monoclinic AsOF [No. 4], +1% biaxial strain in the (010) plane, other dimensions held
functional: PBEsol+D3(BJ)
hole effective mass (harmonic mean over directions): 1.889 m_0

Heusler Ru₂FeSi
functional: PBEsol+DMFT at 600 K with a fixed double counting
magnetic-ion contribution to the states at the poorer edge of the DMFT gap (0 if there is no gap or a wide band sets it): 0.00 %
mean persistent Fe moment (DMFT): 2.68 μB

BiSbSe3 [P21/m]
functional: hybrid DFT (HSE06)
softest optical mode frequency at q = 0 (negative if unstable): -26.40 cm⁻¹

rhombohedral Sc₃B₄S(0001) surface [No. 166]
functional: DFT (r2SCAN)
surface energy γ: 1.65 J/m²

tetragonal La₂Pd₂O₅ [No. 84], Oᵢ defect
functional: hybrid DFT (HSE06)
remark: further charges may be stable
(0/-1) CTL above the VBM: 1.57 eV
(0/-1) CTL below the CBM: 1.31 eV
(-1/-2) CTL above the VBM: 2.47 eV
(-1/-2) CTL below the CBM: 0.41 eV

monolayer WSi₂N₄ on a Pd (111) electrode
functional: r2SCAN+rVV10
unrelaxed interfacial cleavage energy: 0.637 J/m²
interlayer distance: 2.764 Å
WF of the contact: 5.301 eV
VL shift on addition of the two-dimensional layer: -1.125 eV

Rb2PdWS4 [Fddd]
functional: r2SCAN + SOC
VB spin splitting: 0.00 meV
linear spin-splitting coefficient for holes: 0.00 eV Å
conduction band spin-splitting energy: 0.00 meV
k-linear conduction-band spin-splitting coefficient: 0.00 eV Å

CuAlSnSe4 [I-4]
functional: r2SCAN+rVV10
effective mass of conduction electrons within the a–b plane: 0.18 m_0
electron effective mass me* along the c direction: 0.27 m_0

hexagonal NiCo₂SiGe [No. 187]
functional: PET-OMat-S (machine-learned potential)
elastic stiffness coefficient c44: 78.25 GPa
Poisson's ratio (Voigt–Reuss–Hill average): 0.337
longitudinal wave velocity of the polycrystalline aggregate: 6.031 km/s
vt (polycrystal): 2.988 km/s
θD^el: 431.5 K

BaHg2Br6 [C2/c]
functional: r2SCAN+rVV10
barium electric field gradient (Vzz): -4.01 ×10²¹ V/m²
ηQ(Ba): 0.47
magnitude of the Ba quadrupole coupling constant: 22.9 MHz
highest NQR transition frequency for Ba: 11.9 MHz

double perovskite Cs₂NaFeCl₆ [No. 225]
functional: PBE+D3
formation enthalpy: -1.66 eV per atom

tetragonal FeGa₃ [No. 136], Hf(Ga) defect (2-fold site), 1 in 24
functional: DFT (LDA)
remark: doubtful: it includes the strain energy of another functional's geometry
substitution energy: 0.75 eV

tetragonal SrCaLa₂Rh [No. 123]
functional: DFT (r2SCAN)
shear modulus G: 17.0 GPa
Young's modulus: 43.7 GPa
Poisson's ratio σ: 0.29
density: 4.45 g/cm3
bulk modulus of elasticity: 33.6 GPa
A^U: 0.24

monoclinic NdAsO₄ [No. 14]
functional: r2SCAN shifted to the HSE06 gap
static index of refraction (electronic only): 1.85
ion-clamped dielectric constant: 3.42
index of refraction at 589 nm: 1.87
static electronic birefringence: 0.061
589 nm birefringence: 0.064
constringence: 53

tetragonal Ba₂GeSb₄S₁₀ [No. 135], self-trapped electron
functional: r2SCAN+rVV10
polaron binding energy: 0.22 eV
Ec − Et: 0.92 eV
lattice deformation energy: 0.70 eV

BaSm2CoO5 [Immm], (013) surface, ending in O over O and Sm, from the bulk band edges
functional: r2SCAN+U
remark: 4f levels left out
E_vac − E_VBM: 4.03 eV

trigonal Ba₃ScPu₂O₉ [No. 164]
functional: DFT (r2SCAN)
magnitude of the Pu spin magnetic moment with spin-orbit coupling: 2.98 μB
total spin moment (SOC included): 0.00 μB per formula unit

BiTiO3 [P4mm]
functional: r2SCAN+U+rVV10
formation enthalpy: -2.26 eV per atom

tetragonal CsCdP [No. 129]
functional: hybrid DFT (HSE06)
theoretical lowest direct bandgap: 0.997 eV

triclinic Cd₂B₂O₅ [No. 2], V(Cd) defect, site 2i at 0.23 0.35 0.09, in the growth that favours it most
functional: r2SCAN with HSE06 band edges
remark: further charges may be stable
formation energy E_f of the defect with charge +2 for a Fermi level at the top of the valence band: 4.12 eV
formation energy E_f of the defect with charge 0 for a Fermi level at the top of the valence band: 4.65 eV
formation energy E_f of the defect with charge -1 for a Fermi level at the top of the valence band: 5.28 eV
formation energy E_f of the defect with charge -2 for a Fermi level at the top of the valence band: 7.25 eV

cubic Ba₄AgZr₃O₁₂ [No. 229]
functional: DFT (r2SCAN)
Im ε_inter at ħω = 0.5 eV: 12
Im ε_inter at ħω = 0.75 eV: 5.4
Im ε_inter at ħω = 1 eV: 0.44
Im ε_inter at ħω = 1.25 eV: 0.48
Im ε_inter at ħω = 1.5 eV: 1.6
Im ε_inter at ħω = 2 eV: 2.3

tetragonal K₂CdGeSe₄ [No. 82]
functional: r2SCAN + SOC
r²SCAN energy gap with spin-orbit interaction: 2.02 eV

orthorhombic Au₃BiO₆ [No. 65]
functional: DFT-PBEsol
D(E) averaged from about 0.2 eV below to about 0.2 eV above EF: 0.518 states/eV per atom

CsNa2Li4B7O14 [P-1]
functional: DFT (r2SCAN)
dNN(B–O): 1.33 Å
dNN(Li–O): 1.84 Å
dNN(Na–O): 2.32 Å
dNN(Cs–O): 3.07 Å